DFT results

- calcium carbide (CaC₂) [I4/mmm, no. 139], P = 8 GPa: GW (G0W0 from PBE) theoretical smallest direct gap 3.685 eV
- Cu₂ZnSiS₂Te₂ [C2, no. 5], +1.5% isotropic strain within the (001) plane: PBEsol theoretical smallest direct gap 0.649 eV
- SnZnSe2 [R3m]: LDA theoretical smallest direct gap 0.795 eV
- Fr₂AsCl₅ [I4mm, no. 107], +1.5% biaxial strain in (001), no Poisson relaxation: HSE06 theoretical smallest direct gap 4.382 eV